First-principles data

We ran r²SCAN on Li3PS4 (Pmn21) and found that its electrons per atom (filled shells, P 3p) is 2.8, its electrons per atom (filled shells, S 3p) is 4.9 and its band centre from the valence band top (filled shells, S 3p) is -1.81 eV. We ran r²SCAN on La3Ag3Ga8 (Immm) and found that its electrons per atom (filled shells, Ga 4s) is 1.1, its band centre from the Fermi level (filled shells, Ga 4s) is -6.72 eV, its electrons per atom (filled shells, Ga 4p) is 2.1 and its band centre from the Fermi level (filled shells, Ga 4p) is -3.12 eV. We ran r²SCAN+rVV10 on GeAt2 (R-3m, #166) and found that its electrons per atom (filled shells, Ge 4s) is 2.0, its band centre from the valence band top (filled shells, Ge 4s) is -6.98 eV, its electrons per atom (filled shells, Ge 4p) is 2.0, its band centre from the valence band top (filled shells, Ge 4p) is -3.24 eV, its electrons per atom (filled shells, At 6p) is 5.1 and its band centre from the valence band top (filled shells, At 6p) is -2.09 eV. We ran r²SCAN+U on Rb2PbPu3O12 (P-1, #2) and found that its electrons per atom (filled shells, Rb 4p) is 6.0, its band centre from the valence band top (filled shells, Rb 4p) is -9.07 eV, its electrons per atom (filled shells, Pb 6s) is 1.8, its band centre from the valence band top (filled shells, Pb 6s) is -5.20 eV, its electrons per atom (filled shells, Pb 6p) is 0.7 and its band centre from the valence band top (filled shells, Pb 6p) is -3.36 eV. We ran r²SCAN on TiAl (I4_1/amd, #141) and found that its electrons per atom (filled shells, Ti 3d) is 3.0, its band centre from the Fermi level (filled shells, Ti 3d) is -1.23 eV, its electrons per atom (filled shells, Al 3p) is 2.4 and its band centre from the Fermi level (filled shells, Al 3p) is -2.67 eV. We ran r²SCAN+rVV10 on Cs6IBr5 (C2/m, #12) and found that its electrons per atom (filled shells, Cs 5p) is 6.0, its band centre from the valence band top (filled shells, Cs 5p) is -6.54 eV, its electrons per atom (filled shells, I 5p) is 5.8, its band centre from the valence band top (filled shells, I 5p) is -0.10 eV, its electrons per atom (filled shells, Br 4p) is 5.8 and its band centre from the valence band top (filled shells, Br 4p) is -0.54 eV. When RbFeCrF6 (C2, #5) is calculated with r²SCAN+U, the electrons per atom (filled shells, Rb 4p) is 6.0, the band centre from the valence band top (filled shells, Rb 4p) is -9.80 eV, the electrons per atom (filled shells, Fe 3d) is 6.1, the band centre from the valence band top (filled shells, Fe 3d) is -3.30 eV, the electrons per atom (filled shells, Cr 3d) is 3.9 and the band centre from the valence band top (filled shells, Cr 3d) is -3.46 eV. We ran r²SCAN on Ba2IrAuGe (P4/nmm, #129) and found that its electrons per atom (filled shells, Ge 4s) is 1.6, its band centre from the Fermi level (filled shells, Ge 4s) is -8.98 eV, its electrons per atom (filled shells, Ge 4p) is 3.2 and its band centre from the Fermi level (filled shells, Ge 4p) is -3.51 eV. We ran r²SCAN+rVV10 on C13H15ClO (P-1, #2) and found that its electrons per atom (filled shells, C 2p) is 2.9, its band centre from the valence band top (filled shells, C 2p) is -4.58 eV, its electrons per atom (filled shells, H 1s) is 0.7, its band centre from the valence band top (filled shells, H 1s) is -5.39 eV, its electrons per atom (filled shells, O 2p) is 4.6 and its band centre from the valence band top (filled shells, O 2p) is -3.03 eV. When RaYAgSe3 (Cmcm, #63) is calculated with r²SCAN+rVV10, the electrons per atom (filled shells, Ag 4d) is 9.8, the band centre from the valence band top (filled shells, Ag 4d) is -3.91 eV, the electrons per atom (filled shells, Y 4d) is 1.8, the electrons per atom (filled shells, Se 4p) is 5.0 and the band centre from the valence band top (filled shells, Se 4p) is -2.21 eV. When C12H42Cl14N6Pb (P-1, #2) is calculated with r²SCAN+rVV10, the electrons per atom (filled shells, Pb 6p) is 1.0, the band centre from the valence band top (filled shells, Pb 6p) is -2.40 eV, the electrons per atom (filled shells, C 2p) is 2.9, the band centre from the valence band top (filled shells, C 2p) is -5.71 eV, the electrons per atom (filled shells, Cl 3p) is 5.4 and the band centre from the valence band top (filled shells, Cl 3p) is -1.87 eV. We ran r²SCAN on CaCoNi (Imma, #74) and found that its electrons per atom (filled shells, Ni 3d) is 9.0, its band centre from the Fermi level (filled shells, Ni 3d) is -1.81 eV, its electrons per atom (filled shells, Co 3d) is 7.9 and its band centre from the Fermi level (filled shells, Co 3d) is -2.35 eV. When Na4TlCu3F12 (Im-3, #204) is calculated with r²SCAN+U, the electrons per atom (filled shells, F 2p) is 5.6 and the band centre from the Fermi level (filled shells, F 2p) is -2.56 eV. When ScRh2Sb (I4/mmm) is calculated with r²SCAN, the electrons per atom (filled shells, Sc 3d) is 1.9, the band centre from the Fermi level (filled shells, Sc 3d) is -2.94 eV, the electrons per atom (filled shells, Rh 4d) is 8.5, the band centre from the Fermi level (filled shells, Rh 4d) is -2.94 eV, the electrons per atom (filled shells, Sb 5s) is 1.5 and the band centre from the Fermi level (filled shells, Sb 5s) is -11.09 eV. We ran r²SCAN on Fe3Ir2Pt (P4/mmm) and found that its electrons per atom (filled shells, Fe 3d) is 6.5, its band centre from the Fermi level (filled shells, Fe 3d) is -3.74 eV, its electrons per atom (filled shells, Ir 5d) is 8.1, its band centre from the Fermi level (filled shells, Ir 5d) is -3.44 eV, its electrons per atom (filled shells, Pt 5d) is 9.1 and its band centre from the Fermi level (filled shells, Pt 5d) is -3.88 eV. We ran r²SCAN on Sc2RhGa3 (Fmmm, #69) and found that its electrons per atom (filled shells, Sc 3d) is 1.8, its band centre from the Fermi level (filled shells, Sc 3d) is -2.20 eV, its electrons per atom (filled shells, Rh 4d) is 8.4, its band centre from the Fermi level (filled shells, Rh 4d) is -2.57 eV, its electrons per atom (filled shells, Ga 4s) is 1.1 and its band centre from the Fermi level (filled shells, Ga 4s) is -6.99 eV.